{"formula": "hexagonal Zr2Mo3Ir", "sg": "P63/mmc, no. 194", "xc": "PBEsol", "volume [Å³/atom]": 17}
{"formula": "tetragonal AuCd2AlTe4", "sg": "I-42m, no. 121", "xc": "r2SCAN", "volume [Å³/atom]": 32}
{"formula": "triclinic C9H7N3OSe", "sg": "P-1, no. 2", "xc": "r2SCAN+D3(BJ)", "volume [Å³/atom]": 11}
{"formula": "monoclinic Li2Cu2NpS4", "sg": "C2/m, no. 12", "xc": "r2SCAN", "volume [Å³/atom]": 19}
{"formula": "tetragonal Fe3Zn4", "sg": "I4/mmm, no. 139", "xc": "r2SCAN", "volume [Å³/atom]": 13}
{"formula": "Hf2Zr2C3Cl2", "sg": "P-3m1", "xc": "r2SCAN+D4", "volume [Å³/atom]": 16}
{"formula": "Hf3Ru2Au", "sg": "P4/mmm", "xc": "r2SCAN+rVV10", "volume [Å³/atom]": 18}
{"formula": "VPd6In", "sg": "P4/mmm", "xc": "r2SCAN+D3(BJ)", "volume [Å³/atom]": 15}
{"formula": "tetragonal CS2", "sg": "P42/mnm, no. 136", "case": "at 1.5 GPa", "xc": "rVV10", "volume [Å³/atom]": 23}
{"formula": "monoclinic Ta3Nb3As3Sb2P", "sg": "C2, no. 5", "xc": "BEEF-vdW", "volume [Å³/atom]": 19}
{"formula": "monoclinic K3Na3Sc2In4O12", "sg": "C2/m, no. 12", "xc": "r2SCAN", "volume [Å³/atom]": 13}
{"formula": "tetragonal Fe4S5", "sg": "P4/n, no. 85", "xc": "r2SCAN+rVV10", "volume [Å³/atom]": 20}
{"formula": "tetragonal TaMo4", "sg": "I4/mmm, no. 139", "xc": "mBEEF", "volume [Å³/atom]": 16}
{"formula": "La3AlGe", "sg": "Pmc21", "xc": "r2SCAN", "volume [Å³/atom]": 30}
{"formula": "ilmenite-type ZnSnO3", "sg": "R-3", "case": "+3.6% uniaxial strain along [0001]", "xc": "PBEsol", "volume [Å³/atom]": 12}
{"formula": "rhombohedral Mg2Zr4Pt4Sn5", "sg": "R3m, no. 160", "xc": "r2SCAN", "volume [Å³/atom]": 22}